{"formula": "alpha-aluminum oxide", "case": "substitutional ruthenium on the aluminum site", "xc": "r2SCAN with HSE06 band edges", "remark": "further charges may be stable", "(+/2+) thermodynamic transition level above the valence band edge [eV]": 1.82, "(+/2+) thermodynamic transition level below the conduction band edge [eV]": 6.27, "(0/+) thermodynamic transition level above the valence band edge [eV]": 3.03, "(0/+) thermodynamic transition level below the conduction band edge [eV]": 5.07, "(-/0) thermodynamic transition level above the valence band edge [eV]": 4.59, "(-/0) thermodynamic transition level below the conduction band edge [eV]": 3.50}
{"formula": "AlIrSc2", "sg": "P4/mmm, tetragonal", "case": "neutral missing aluminum atom, supercell size: 32 atoms, reference: pure elements", "xc": "PET-MAD-S 1.6 (machine-learned potential)", "formation enthalpy [eV]": 1.54}
{"formula": "InAu4Sb3", "sg": "Cmmm, orthorhombic", "xc": "r²SCAN", "first-neighbor distance r(Au–In) [Å]": 2.84, "first-neighbor distance r(Au–Sb) [Å]": 2.84}
{"formula": "RhGeTe", "sg": "Pbca, orthorhombic", "case": "missing tellurium atom", "xc": "r2SCAN with HSE06 band edges", "remark": "further charges may be stable", "(+/2+) thermodynamic transition level above the valence band edge [eV]": 0.34, "(+/2+) thermodynamic transition level below the conduction band edge [eV]": 0.32}
{"formula": "Ba3MnMo2O9", "sg": "C2", "xc": "r2SCAN+U", "bulk modulus B0 [GPa]": 132}
{"formula": "PbRaBr4", "sg": "P4/mmm, tetragonal", "xc": "r2SCAN+rVV10", "ab-plane hole mass [m_e]": 0.94, "hole effective mass along [001] [m_e]": 3.9}
{"formula": "Ba3Ga4Si2", "sg": "C2/m", "case": "Al substituting for Si, 1 in 6", "xc": "HSE", "density of states N(E) averaged over approximately EF ± 0.4 eV [states/eV per atom]": 0.362}
{"formula": "Zn2Cu2Ca3P4", "sg": "P-3m1, trigonal", "case": "conduction-band electrons", "xc": "r2SCAN + SOC", "remark": "The undoped crystal's own electrons and holes change the coefficient by 10 μV/K or more up to 10¹⁹ per cm³ at 300 K, up to 10²⁰ at 600 K and up to 10²⁰ at 900 K, and the second set's often at heavier doping and lower temperature too. Those values, of which some even have their sign reversed, hang on the gap, and on giving electrons and holes the same relaxation time. r2SCAN usually makes a gap too narrow. HSE06 gives these bands a gap of 0.64 eV", "peak thermoelectric power factor per relaxation time at 300 K [×10¹⁰ W/(m K² s)]": 11, "peak thermoelectric power factor per relaxation time at 600 K [×10¹⁰ W/(m K² s)]": 36, "peak thermoelectric power factor per relaxation time at 900 K [×10¹⁰ W/(m K² s)]": 66}
{"formula": "clinopyroxene NaGe2VO6", "xc": "r2SCAN+U", "hull distance [meV per atom]": 0.0, "theoretical density [g cm⁻³]": 4.52}
{"formula": "InSrBa2 (110)", "sg": "I-4, tetragonal", "case": "d_slab = 10.0 Å", "xc": "rev-vdW-DF2", "density of states N(E) averaged over approximately EF ± 0.2 eV [states/eV per atom]": 1.343}
{"formula": "Ba13Ca2", "sg": "P-1", "xc": "r²SCAN", "rigidity modulus [GPa]": 6.0, "elastic modulus (E) [GPa]": 14.7, "Poisson's ratio (μ)": 0.22, "theoretical density [g cm⁻³]": 3.27, "modulus of hydrostatic compression [GPa]": 8.8, "universal anisotropic index": 1.9}
{"formula": "Ru7Ba2O18 (001)", "sg": "P-1, triclinic", "case": "outermost layer O, subsurface Ru and, on the other side, outermost layer O, subsurface Ba", "xc": "r²SCAN", "mean surface energy γ [J m⁻²]": 0.97, "directionally averaged mean tensile surface stress f [N/m]": 0.0}
{"formula": "MoWS3Se", "sg": "P2/m, monoclinic", "xc": "rVV10", "remark": "doubtful", "electron effective mass m* [m_e]": 0.63}
{"formula": "cubic calcium fluoride", "case": "hydrogen interstitial complexed with a missing calcium atom", "xc": "r²SCAN", "remark": "the host may rearrange around v_Ca–H_i(+1); the host may rearrange around v_Ca(0)", "binding energy (energy cost of separating the pair) for v_Ca⁰ + H_i⁺ → (v_Ca-H_i)⁺ [eV]": 1.37}
{"formula": "(O2)Bi2F7", "sg": "C2/m", "xc": "r2SCAN+rVV10", "magnetic moment [μB per atom]": 0.00}
{"formula": "Fe3Al2Si3", "sg": "P-1", "case": "neutral Fe vacancy, site 2i at 0.36 0.03 0.23, Fe-rich", "xc": "r²SCAN", "formation enthalpy [eV]": 1.78}
{"formula": "C28H28N2O8", "sg": "P-1, triclinic", "xc": "r2SCAN+rVV10", "splitting of the top two valence bands [eV]": 0.33}
{"formula": "Ba2V2O7 (barium pyrovanadate)", "sg": "C2/m, monoclinic", "case": "conduction-band electrons", "xc": "HSE06 + SOC", "peak thermoelectric power factor per relaxation time at 300 K [×10¹⁰ W/(m K² s)]": 13, "peak thermoelectric power factor per relaxation time at 600 K [×10¹⁰ W/(m K² s)]": 18, "peak thermoelectric power factor per relaxation time at 900 K [×10¹⁰ W/(m K² s)]": 17}
{"formula": "interface between Pt3Sn(111) and TiO2-ended SrTiO3(001) (cubic perovskite type)", "xc": "r2SCAN+rVV10", "remark": "this method failed a lab check: a work of adhesion's change between two substrates", "separation work [J m⁻²]": 1.10, "Wad (capped at 2γ_metal) [J m⁻²]": 1.10, "contact angle [degrees]": 111}
{"formula": "HfSnO4", "sg": "P-421m", "xc": "r²SCAN", "lowest ω_opt(Γ) (< 0 if imaginary) [cm⁻¹]": 101.6, "κL (⊥ c, 300 K) [W/mK]": 19.71}
{"formula": "Ni6NbGe", "sg": "P-6m2, hexagonal", "xc": "r²SCAN", "cell volume per atom [Å³ per atom]": 11.5}
{"formula": "B5N3PAs", "sg": "Imm2", "case": "at 8 GPa", "xc": "GGA-PBEsol", "remark": "without LO-TO splitting", "highest optical phonon frequency at Γ [cm⁻¹]": 1031}
{"formula": "Ca2RhGa3", "sg": "R-3m", "xc": "r²SCAN", "heat of formation [eV per atom]": -0.62}
{"formula": "film of ZrTe3(10-1) [P21/m] on MoTe2(0001) [P63/mmc]", "xc": "r2SCAN+rVV10", "shortest interatomic distance across the interface [Å]": 3.62, "interface dipole potential step ΔV [eV]": 0.160}
{"formula": "ZrRuP", "sg": "Pnma", "case": "(210) surface, ending in P over Zr", "xc": "r²SCAN", "change in distance of the outermost P atoms from the slab midplane on relaxation [Å]": -0.02}
{"formula": "PdCsH2", "sg": "Cmcm, orthorhombic", "xc": "r²SCAN", "elastic constant C44 [GPa]": 2.0, "elastic constant C55 [GPa]": 1.3, "elastic constant C66 [GPa]": 3.1}
{"formula": "RbCaTiBr6", "sg": "C2/c", "xc": "r2SCAN+U+rVV10", "effective density of states for holes at T = 300 K [per cm³]": 2.6e+20, "valence-band separation Ev1 − Ev2 within the VBM spin channel [eV]": 0.00, "energy separation between the spin-up and spin-down valence-band maxima [eV]": 1.15}
{"formula": "rhombohedral bismuth", "sg": "R-3m, rhombohedral", "xc": "vdW-DF2", "bulk modulus B0 [GPa]": 21, "experimental value": "bulk modulus = 33 GPa (298 K)"}
{"formula": "Sc5As4S", "sg": "I4/m", "xc": "r²SCAN", "bulk modulus B0 [GPa]": 94}
{"formula": "V2TaSnO8", "sg": "Cmmm, orthorhombic", "xc": "r2SCAN+U", "bulk modulus divided by modulus of rigidity": 2.06, "longitudinal speed of sound [km/s]": 7.63, "vt [km/s]": 4.14, "vm [km/s]": 4.62, "ΘD [K]": 618, "minimum lattice contribution to the thermal conductivity [W/mK]": 1.8}
{"formula": "Ta2S3", "sg": "P21/m, monoclinic", "xc": "G0W0@r2SCAN", "G0W0 quasiparticle lifetime of electrons 2 eV above the Fermi level [fs]": 5.2, "inelastic mean free path (IMFP) of 2 eV electrons from G₀W₀ [nm]": 1.7, "inelastic mean free path (IMFP) of 5 eV electrons from G₀W₀ [nm]": 0.6, "quasihole lifetime at 2 eV from one-shot GW [fs]": 2.9, "inelastic mean free path (IMFP) of 2 eV holes from G₀W₀ [nm]": 0.83}
{"formula": "Rh3Er2Ge", "sg": "R-3m, rhombohedral", "xc": "r²SCAN", "Vzz(Rh) [×10²¹ V/m²]": 9.40, "quadrupole asymmetry parameter for rhodium": 0.80, "Vzz(Ge) [×10²¹ V/m²]": -7.66, "quadrupole asymmetry parameter for germanium": 0.00, "modulus of the germanium nuclear quadrupole coupling e²Qq/h [MHz]": 36.3, "highest ν_NQR(Ge) [MHz]": 6.05}